DFT results

Compound; Symmetry; Theory; Total spin moment per formula unit [μB]
FeMgTeO6; P312; r2SCAN+U; 0.00